DFT results

[DFT (PBEsol)] AsGa5S3Sb2 (Pmm2): cell volume (Z = 1) = 280.5 Å³
[rev-vdW-DF2] HO2Sc (Cmc21): cell volume = 169.3 Å³, number of atoms in the cell = 16